Task: estimate the Stillinger-Weber (force field) result for CdHgZn3S5 (Pm).
Answer: cell volume 434.9 Å³, number of formula units Z 2 and volume per atom 21.74 Å³

Q: What does HSE give for Ta5Au (P2/m)?
A: The unit cell volume (Z = 1) is 106.8 Å³ and the volume per atom is 17.81 Å³.

Task: estimate the r²SCAN result for CdHgZn₃Te₅ (Imm2).
Answer: cell volume V 623.1 Å³ and number of formula units Z 2

Task: estimate the r²SCAN+rVV10 result for SnIrS (Pca2₁).
Answer: cell volume 222.6 Å³ and number of formula units Z 4

Task: estimate the r²SCAN result for Mg₃FeS₄ (Pm3̄m).
Answer: conventional cell volume 136.6 Å³ and number of formula units Z 1

Task: estimate the MACE-MPA-0 (machine-learned potential) result for Ba₃SrCu₂As₂O₂ (Pm).
Answer: volume of the conventional unit cell 239.4 Å³ and number of formula units Z 1

Task: estimate the r²SCAN result for Ca₂AgZn₃Ge₄ (P4̄m2).
Answer: conventional cell volume (10 atoms) 194.8 Å³

Task: estimate the GGA-PBEsol result for hafnium(IV) silicate (HfSiO₄) (C2/m).
Answer: unit cell volume (Z = 4) 287.2 Å³ and volume per atom 11.97 Å³

Q: What does r²SCAN give for CrSi₃ (C2/m)?
A: The unit cell volume is 2176 Å³ and the number of atoms in the cell is 160.

Q: What does PET-OMat-S (machine-learned potential) give for monoclinic aluminum orthoniobate?
A: The conventional cell volume (Z = 4) is 293.2 Å³.

Q: What does HSEsol give for K₃Nb₂AsSe₁₁ (Cc)?
A: The unit-cell volume is 1875 Å³ and the number of atoms in the cell is 68.

Q: What does GGA-PBEsol give for NbO2 (P-1)?
A: The cell volume V is 112.8 Å³ and the number of formula units Z is 3.